DFT results

At the PET-MAD-S 1.6 (machine-learned potential) level, intermetallic InW [Pm-3m] shows a V/N of 18.0 Å³ per atom.
According to PBE, Se [R-3] has a density of 3.97 g/cm3, an energy relative to the most stable decomposition products of 28 meV per atom and a crystal binding energy relative to isolated atoms of 2.60 eV per atom. In experiments on it, the density is 4.71 g/cm³ (rhombohedral Se6). In experiments on Se (P3121), the cohesive energy is 227 kJ/mol (atomisation energy).
At the PBE level, AlZrC2 (aluminum zirconium carbide) [R-3m] shows a V/N of 11.6 Å³ per atom.
At the SCAN level, NiAs-type MgSe shows a V/N of 20.4 Å³ per atom.
At the r²SCAN level, Zn2NCl [P-4m2] shows a ΔHf of -0.56 eV per atom.
At the r²SCAN level, SrLiPo3 [Cmcm] shows a V/N of 33.7 Å³ per atom.
According to WC, TaHfCN [P3m1] (on the lattice of HfZrCN) has a calculated energy gap of 0.00 eV.
At the PBEsol on HSE06 bands + spin-orbit coupling level, AlBAs2 [P-4m2] (+1% biaxial strain in the (001) plane) (remark: doubtful) shows an electron mobility averaged over all directions at 300 K of 270.2 cm²/(V s), an average in-plane electron mobility at 300 K (strain plane) of 352.4 cm²/(V s), an out-of-plane component of the electron mobility μn under in-plane strain (300 K) of 105.8 cm²/(V s), a 300 K hole mobility μp, avg. over crystal directions of 762.7 cm²/(V s) and a μh (300 K, perpendicular to the strained plane) of 686.1 cm²/(V s).